Pb2SSe2Sn (Imm2)
functional: PBEsol
V/N: 27 Å³/atom

C16H10HgN4S4 (C2)
functional: r2SCAN+rVV10
energy above hull (E_hull): 232 meV atom⁻¹
cohesive energy per atom: 5.05 eV atom⁻¹
ρ: 2.30 g/cc
formation energy per atom including spin-orbit coupling: 0.062 eV atom⁻¹

Bi4Te7V (P-3m1)
functional: r2SCAN+rVV10
remark: without LO-TO splitting
highest phonon wavenumber at q = 0 (without LO–TO splitting): 174 cm-1

O2SSeSr2Zn2 (P3m1), N-on-Se substitution
functional: r2SCAN with HSE06 band edges
remark: further charges may be stable
number of unpaired electrons (q = 0): 1
number of unpaired electrons (q = -1): 0.00

GaVO4 (Cmcm), Si on Ga's site, in the growth that favours it most
functional: r2SCAN with HSE06 band edges
remark: further charges may be stable
energy of formation for net charge +1 with the electron chemical potential at the VBM: -1.54 eV
energy of formation for net charge 0 with the electron chemical potential at the VBM: 2.31 eV

Ca2Cr3O8 (P-1), at 600 kelvin
functional: r2SCAN+U
median phonon MFP for thermal transport: 18 nm
median group speed of heat-conducting phonon modes: 4.0 km s⁻¹
τ_median of heat-conducting phonons: 4.2 ps

Co3Pt (I4/mmm)
functional: r2SCAN
logarithmic volume derivative of the magnetic moment: 0.42
inverse volume compressibility: 208 GPa

Be2MgSe3 (Cc), neutral Be vacancy, 4a site (0.5, 0.24, 0.99), Be-rich conditions
functional: r2SCAN
total magnetic moment change ΔM: 0.0 μB